{"compound": "Hf4TiN5", "space_group": "R-3m", "system": "interstitial O", "method": "r2SCAN", "binding energy of one added O atom [eV]": 0.83, "volume that one added O atom takes up [Å³]": 11.8, "change of the cell's net moment with one O atom added [μB]": 0.00}
{"compound": "HfTi₃N₂", "space_group": "Amm2, No. 38", "system": "point defect Oᵢ", "method": "r2SCAN", "binding energy of one added O atom [eV]": 4.67, "volume that one added O atom takes up [Å³]": 1.1, "change of the cell's net moment with one O atom added [μB]": 0.00}